Compound, Symmetry, Functional, Result
lithium iron(III) diphosphate, P2_1, r2SCAN+U, minimum phosphorus–oxygen bond distance d_min 1.51 angstrom; minimum lithium–oxygen bond distance d_min 1.94 angstrom; minimum iron–oxygen bond distance d_min 1.96 angstrom
C14H12FeN2O6, C2/c, r2SCAN+rVV10, minimum hydrogen–carbon bond distance d_min 1.08 angstrom; minimum carbon–oxygen bond distance d_min 1.25 angstrom; minimum nitrogen–carbon bond distance d_min 1.34 angstrom; minimum iron–oxygen bond distance d_min 2.08 angstrom
La6Co3Te, P2_1/m, r2SCAN, minimum lanthanum–cobalt bond distance d_min 2.55 angstrom; minimum lanthanum–tellurium bond distance d_min 3.37 angstrom
Sr3Ag2Au4, C2/m, r2SCAN, minimum silver–gold bond distance d_min 2.74 angstrom; minimum strontium–gold bond distance d_min 3.23 angstrom
AgBiZnF6, P-31c, r2SCAN, minimum zinc–fluorine bond distance d_min 2.04 angstrom; minimum bismuth–fluorine bond distance d_min 2.28 angstrom; minimum silver–fluorine bond distance d_min 2.47 angstrom
Ca2RhPt3, R-3m, r2SCAN, minimum rhodium–platinum bond distance d_min 2.69 angstrom; minimum calcium–platinum bond distance d_min 3.14 angstrom
BaZn2Al2, I4/mmm, r2SCAN, minimum zinc–aluminum bond distance d_min 2.65 angstrom; minimum barium–aluminum bond distance d_min 3.52 angstrom
AgCuOsCl6, P-31c, r2SCAN, minimum osmium–chlorine bond distance d_min 2.35 angstrom; minimum copper–chlorine bond distance d_min 2.46 angstrom; minimum silver–chlorine bond distance d_min 2.74 angstrom
Nb2Cr3Al, R-3m, r2SCAN, shortest Cr–Cr distance 2.41 angstrom; minimum chromium–aluminum bond distance d_min 2.53 angstrom; minimum niobium–aluminum bond distance d_min 2.84 angstrom
Ir2Ga3, P-3m1, r2SCAN, minimum iridium–gallium bond distance d_min 2.49 angstrom
Mg2NiIn8, P4/mmm, r2SCAN, minimum nickel–indium bond distance d_min 2.70 angstrom; shortest In–In distance 3.01 angstrom; minimum magnesium–indium bond distance d_min 3.18 angstrom
Y2NiCuC, P4/mmm, r2SCAN, minimum nickel–carbon bond distance d_min 1.81 angstrom; minimum yttrium–carbon bond distance d_min 2.47 angstrom; minimum yttrium–copper bond distance d_min 3.06 angstrom
CsMnHP3O10, C2, r2SCAN+U, minimum hydrogen–oxygen bond distance d_min 1.20 angstrom; minimum phosphorus–oxygen bond distance d_min 1.49 angstrom; minimum manganese–oxygen bond distance d_min 1.92 angstrom; minimum cesium–oxygen bond distance d_min 3.13 angstrom
C26H28CoN6O8, P-1, r2SCAN+rVV10, minimum cobalt–oxygen bond distance d_min 2.07 angstrom
PdPTe, Pbcn, r2SCAN+rVV10, shortest P–P distance 2.19 angstrom; minimum palladium–phosphorus bond distance d_min 2.33 angstrom; minimum phosphorus–tellurium bond distance d_min 2.52 angstrom
MgCdIn4Se8, R3m, r2SCAN+rVV10, minimum cadmium–selenium bond distance d_min 2.60 angstrom; minimum indium–selenium bond distance d_min 2.62 angstrom; minimum magnesium–selenium bond distance d_min 2.67 angstrom
CsAg2HfF8, C2/m, r2SCAN, minimum hafnium–fluorine bond distance d_min 2.00 angstrom; minimum silver–fluorine bond distance d_min 2.14 angstrom; minimum cesium–fluorine bond distance d_min 2.97 angstrom
Li4ZrTiO6, C2, r2SCAN, minimum titanium–oxygen bond distance d_min 1.94 angstrom; minimum lithium–oxygen bond distance d_min 2.04 angstrom; minimum zirconium–oxygen bond distance d_min 2.08 angstrom
V2MoTe6, C2/m, r2SCAN+rVV10, minimum vanadium–tellurium bond distance d_min 2.60 angstrom; minimum molybdenum–tellurium bond distance d_min 2.75 angstrom
Cs4Pd(PO4)2, P-1, r2SCAN, minimum phosphorus–oxygen bond distance d_min 1.51 angstrom; minimum palladium–oxygen bond distance d_min 2.03 angstrom; minimum cesium–oxygen bond distance d_min 3.01 angstrom
FrEuCl3, I4/mcm, r2SCAN+rVV10, minimum europium–chlorine bond distance d_min 2.81 angstrom; minimum francium–chlorine bond distance d_min 3.62 angstrom
PdAu3In, Cmcm, r2SCAN, shortest Au–Au distance 2.85 angstrom; minimum palladium–indium bond distance d_min 2.85 angstrom
K4V2O5S2, C2/m, r2SCAN, minimum vanadium–oxygen bond distance d_min 1.66 angstrom; minimum vanadium–sulfur bond distance d_min 2.17 angstrom; minimum potassium–oxygen bond distance d_min 2.66 angstrom
gittinsite (CaZrSi2O7), -, r2SCAN, minimum silicon–oxygen bond distance d_min 1.61 angstrom; minimum zirconium–oxygen bond distance d_min 2.08 angstrom; minimum calcium–oxygen bond distance d_min 2.28 angstrom
Na2CdO2, P2_1/c, r2SCAN, minimum cadmium–oxygen bond distance d_min 2.12 angstrom; minimum sodium–oxygen bond distance d_min 2.27 angstrom
La3Ge2S8I, C2/c, r2SCAN+rVV10, minimum germanium–sulfur bond distance d_min 2.19 angstrom; minimum lanthanum–sulfur bond distance d_min 2.93 angstrom; minimum lanthanum–iodine bond distance d_min 3.33 angstrom
C30H28F4N12O6, P-1, r2SCAN+rVV10, minimum hydrogen–oxygen bond distance d_min 0.99 angstrom; minimum carbon–hydrogen bond distance d_min 1.08 angstrom; minimum carbon–oxygen bond distance d_min 1.22 angstrom; minimum carbon–nitrogen bond distance d_min 1.32 angstrom; shortest C–C distance 1.33 angstrom; minimum carbon–fluorine bond distance d_min 1.35 angstrom
K3In3SnBr8, R-3m, r2SCAN+rVV10, minimum tin–bromine bond distance d_min 3.00 angstrom; minimum potassium–bromine bond distance d_min 3.24 angstrom; minimum indium–bromine bond distance d_min 3.30 angstrom
LaPd2In2, I4/mmm, r2SCAN, shortest Pd–Pd distance 2.66 angstrom; minimum palladium–indium bond distance d_min 2.73 angstrom; minimum lanthanum–palladium bond distance d_min 3.37 angstrom
Ti5Te, P-62m, r2SCAN, shortest Ti–Ti distance 2.81 angstrom; minimum titanium–tellurium bond distance d_min 2.88 angstrom
ZrSe, Pnma, r2SCAN, minimum zirconium–selenium bond distance d_min 2.72 angstrom
L12 NaPb3, -, r2SCAN, minimum sodium–lead bond distance d_min 3.46 angstrom